With DFT-LDA, we obtain for cubic MnCo (space group Pm-3m, no. 221) ([001] axis strained uniaxially by +4.5%) a net magnetization of 1.94 Bohr magnetons per atom.